First-principles data

LiNb2O5 [Cmcm] by DFT-HSE06 → theoretical minimum vertical gap between the valence and conduction bands 0.72 eV, theoretical band gap with SOC 0.63 eV, volumetric mass density 4.54 g/cm^3, energy relative to competing phases 44 meV atom⁻¹
Tm2S3 [P2/m] by DFT-r2SCAN (remark: 4f levels left out) → theoretical minimum vertical gap between the valence and conduction bands 1.56 eV
Ho-211 (BaHo2CuO5) by HSE06+D3 (remark: 4f levels left out) → theoretical minimum vertical gap between the valence and conduction bands 3.80 eV
Cs2CuNbTe4 [C2] by DFT-HSE06 → theoretical minimum vertical gap between the valence and conduction bands 1.89 eV, theoretical band gap with SOC 1.54 eV
RbCeO(AsO4) [C2/c] by DFT-HSE06 → theoretical minimum vertical gap between the valence and conduction bands 3.95 eV, theoretical band gap with SOC 3.84 eV, theoretical spin-orbit-corrected direct band-gap energy 3.84 eV
RaSe3 [P-421m] by r²SCAN+rVV10 → theoretical minimum vertical gap between the valence and conduction bands 1.43 eV, theoretical band gap with SOC 1.26 eV
C11H15N3O6S [P21] by DFT-HSE06 → theoretical minimum vertical gap between the valence and conduction bands 4.85 eV, theoretical band gap with SOC 4.83 eV
Gd3ScO6 [Cmc21] by DFT-HSE06 → theoretical minimum vertical gap between the valence and conduction bands 5.23 eV